Calculated properties

r2SCAN gives monoclinic Zn2MgSSe2 (space group Cm) a hole mass (harmonic mean over directions) of 0.436 m_e.
BEEF-vdW predicts that rhombohedral GaBPAs (space group R3m) has a hole mass (harmonic mean over directions) of 0.209 m_e, a shear modulus (Hill average) of 70.10 GPa, a Young's modulus (Hill average) of 167.5 GPa, an elastic constant C11 of 184.1 GPa and an elastic constant C12 of 42.11 GPa.
r²SCAN+D3(BJ)-ATM predicts that rhombohedral BiScSr2O6 (space group R-3) (remark: doubtful) has a hole mass (harmonic mean over directions) of 3.093 m_e.
PBEsol gives monoclinic sodium trichlorostannate (space group Cm) (remark: doubtful) a hole mass (harmonic mean over directions) of 1.164 m_e.
LDA predicts that tetragonal beryllium monoxide (space group P4_2/mnm) has a hole mass (harmonic mean over directions) of 1.201 m_e.
LDA predicts that perovskite rubidium calcium hydride (ε_biax = +2.4% in the (001) plane) (remark: doubtful) has a hole mass (harmonic mean over directions) of 1.562 m_e.
HISS gives monoclinic Ni4Ti2ZrHfGe4 (space group Pm) a hole mass (harmonic mean over directions) of 0.533 m_e, a shear modulus (Hill average) of 97.46 GPa, a Young's modulus (Hill average) of 244.9 GPa, a highest zone-centre vibration of the computed cell of 307.6 cm⁻¹, an energy of mixing from HfTiNi2Ge2 and ZrTiNi2Ge2 in the R3m structure of 0.099 meV/atom and a Poisson's ratio (Hill average) of 0.256.
r2SCAN predicts that trigonal CrHfSi2C4 (space group P3m1) (remark: doubtful: the gap is so narrow that the bands may be inverted) has a hole mass (harmonic mean over directions) of 0.312 m_e.
r²SCAN+D3(BJ) gives triclinic C32H30O8S2 (space group P-1) (at 0.5 GPa) a hole mass (harmonic mean over directions) of 5.321 m_e.
r2SCAN predicts that monoclinic Al5P3As2 (space group Cm) has a hole mass (harmonic mean over directions) of 0.362 m_e.
LDA predicts that trigonal Be4Mg2S3Se3 (space group P3m1) has a hole mass (harmonic mean over directions) of 0.512 m_e.
r2SCAN predicts that trigonal Mg3Pb3SSe5 (space group P3m1) has a hole mass (harmonic mean over directions) of 0.280 m_e.
r2SCAN gives TlGeSbBr6 (space group P312) a hole mass (harmonic mean over directions) of 0.556 m_e.
mBJ predicts that monoclinic BiAlO3 (space group C2/m) (remark: doubtful) has a hole mass (harmonic mean over directions) of 5.744 m_e.
r2SCAN predicts that orthorhombic Zn4CdSeTe4 (space group Imm2) has a hole mass (harmonic mean over directions) of 0.254 m_e.
r2SCAN predicts that Pb3Zn4Te7 (space group Cm) has a hole mass (harmonic mean over directions) of 0.647 m_e.
WC predicts that MgSc2HfO6 (space group R-3) has a hole mass (harmonic mean over directions) of 2.761 m_e.
mBJ gives monoclinic TlKO (space group C2/m) (-2.4% [010] uniaxial strain) a hole mass (harmonic mean over directions) of 1.496 m_e.
LAK predicts that triclinic C26H10F2N4S2 (space group P-1) (at 4 GPa) has a hole mass (harmonic mean over directions) of 1.222 m_e.
optB88-vdW gives Pb2HfZrO6 (space group R3) a hole mass (harmonic mean over directions) of 1.013 m_e and an energy of mixing from PbHfO3 and PbZrO3 in the R-3 structure of 0.665 meV/atom.
PBEsol gives monoclinic BiMg2Sr4AsSb2 (space group Pm) a hole mass (harmonic mean over directions) of 0.514 m_e, a shear modulus (Hill average) of 14.85 GPa, a Young's modulus (Hill average) of 38.71 GPa, a Poisson's ratio (Hill average) of 0.303 and a longitudinal speed of sound in a polycrystal of 3.304 km/s.
r2SCAN predicts that orthorhombic Al2SiO5 (space group Cmcm) has a hole mass (harmonic mean over directions) of 2.047 m_e, a shear modulus (Hill average) of 128.7 GPa, a Young's modulus (Hill average) of 327.0 GPa, a Poisson's ratio (Hill average) of 0.270 and a longitudinal speed of sound in a polycrystal of 10.57 km/s. As measured, Al2SiO5 (andalusite, Pnnm) has a longitudinal speed of sound of 9.668 km/s (single crystal, 298 K, Hill average from single-crystal elastic constants, Brillouin scattering). As measured, Al2SiO5 (sillimanite, Pnma) has a shear modulus of 95.1 GPa (single crystal, Voigt average of single-crystal stiffnesses, Brillouin scattering), a Young's modulus of 236 GPa (single crystal, isotropic average) and a Poisson's ratio of 0.2705 (single crystal, isotropic average).
r²SCAN+rVV10 gives orthorhombic SnPbS2 (space group Amm2) (using the PbSnSe2 cell parameters) (remark: doubtful) a hole mass (harmonic mean over directions) of 0.321 m_e.
HSE06+D3(BJ) gives monoclinic C21H12OTe2 (space group P2/c) a hole mass (harmonic mean over directions) of 1.373 m_e.
TPSS gives monoclinic SnGeSTe (space group Pm) (-1.5% [010] uniaxial strain) a hole mass (harmonic mean over directions) of 0.296 m_e.
r2SCAN predicts that trigonal Be2MgF6 (space group P-31m) (remark: doubtful) has a hole mass (harmonic mean over directions) of 6.757 m_e.
r2SCAN gives trigonal Zn2HgSeTe2 (space group P3m1) (remark: doubtful: the gap is so narrow that the bands may be inverted) a hole mass (harmonic mean over directions) of 0.117 m_e.
r²SCAN+D3(BJ) predicts that MgCuAgHfTe4 (space group I-4) (remark: doubtful) has a hole mass (harmonic mean over directions) of 1.658 m_e.
PBEsol gives monoclinic ZnPb5Se6 (space group C2/m) (remark: doubtful) a hole mass (harmonic mean over directions) of 0.266 m_e.
r2SCAN gives tetragonal SnZrSe2S2 (space group P-4) (at 6 GPa) (remark: doubtful) a hole mass (harmonic mean over directions) of 0.843 m_e.
LDA predicts that CaB2O4 (space group Cccm) (remark: doubtful) has a hole mass (harmonic mean over directions) of 1.318 m_e.
PBEsol gives tetragonal GaAg2BSe4 (space group I-4) (remark: doubtful) a hole mass (harmonic mean over directions) of 0.632 m_e.